Calculations on GaSnSe3 in P-31m ((0001)-plane biaxial strain: +0.75%) with r²SCAN+D3(BJ) yield a frequency of the lowest Γ-point optical mode (negative values denote imaginary frequencies) of 39.39 cm-1.
With r²SCAN+rVV10 and HSE06, we obtain for C16H12NiO12 in P-1 a static dielectric constant ε0 of 4.
Calculations on SiC in Pbam with DFT-r2SCAN yield a bulk modulus of 219 GPa. When SiC (β (cubic), F-43m) is measured, the bulk modulus is 224 GPa.
With r²SCAN+rVV10, we obtain for C12H21NO2 in Cc a volume of 8 Å³ per atom.
Calculations on Co7NiSi16 in Fm-3m with r²SCAN+DMFT at 600 K with a fixed double counting yield a relative DMFT spectral weight of the magnetic ions at the poorer gap edge (taken as 0 for no gap or a gap set by a wide band) of 0.00 %.
With r²SCAN + SOC, we obtain for K2Mg5Sn3 in I4/mmm (remark: The undoped crystal's own electrons and holes change the coefficient by 10 μV/K or more up to 10²¹ per cm³ at 300 K, up to 10²¹ at 600 K and up to 10²¹ at 900 K, and the second set's often at heavier doping and lower temperature too. Those values, of which some even have their sign reversed, hang on the overlap, and on giving electrons and holes the same relaxation time. r2SCAN can close a real gap. HSE06 gives these bands no gap) an intrinsic thermopower at 300 K with a scattering rate proportional to the density of states of -24 μV/K, an intrinsic thermopower at 600 K with a scattering rate proportional to the density of states of -71 μV/K and an intrinsic thermopower at 900 K with a scattering rate proportional to the density of states of -83 μV/K.
With DFT-HSE06, we obtain for Vac_{Cu} in NaCuZrS3 in Cmcm a charge-state transition level (-/0) referenced to the VBM of 0.00 eV and a charge-state transition level (-/0) under the CBM of 1.40 eV.
With r²SCAN with HSE06 band edges, we obtain for Bi_{i} in Bi6ZnO7(PO4)2 in C2 (remark: further charges may be stable) a zero-phonon line (ZPL) for hole capture at q = +2 of 2.34 eV, a dFC (hole capture, initial charge state +2) of 1.43 eV, an average phonon energy for hole capture in charge state +2 of 34 meV, a classical activation barrier to radiationless hole capture at a centre of charge +2 of 0.15 eV, a luminescence band maximum for radiative capture of a hole by the defect with charge +2 of 0.91 eV and a PL band width W(300 K) for hole capture by the +2 state of 0.68 eV.
Calculations on CsPt(SO4)2 in P-1 (T = 300 K) with DFT-r2SCAN yield a frequency below which phonons contribute 50% of κL of 45 cm-1.
With DFT-r2SCAN, we obtain for La3Ni2Cu3 in Cmcm a bulk modulus of 66 GPa.
With TPSS, we obtain for Zr3Rh2PdAl3 in P-62m (remark: doubtful: it includes the strain energy of another functional's geometry) an E_form of -0.8 eV atom⁻¹.
Calculations on Ag4Au2Ga in P-1 with DFT-r2SCAN yield a volume of 17 Å³ per atom.
With DFT-r2SCAN, we obtain for ScPdAuGa in F-43m an E_form of -0.7 eV atom⁻¹.
Calculations on LiBe4N3 in P21 with diffusion Monte Carlo on cohesion (with LDA's fixed nodes, against r²SCAN) yield a cohesive energy correction ΔE_coh from diffusion quantum Monte Carlo of -0.20 eV atom⁻¹.
Calculations on interstitial K diffusion in orthorhombic disilicon dinitride oxide (q=+1) with DFT-r2SCAN (remark: this method missed its lab check) yield a migration barrier along [0 0 1] of 0.91 eV.
With r²SCAN+U, we obtain for Ca2Mo3O8 in P6_3mc (T = 600 K) a frequency below which phonons contribute 50% of κL of 61 cm-1 and a frequency below which phonons contribute 90% of κL of 187 cm-1.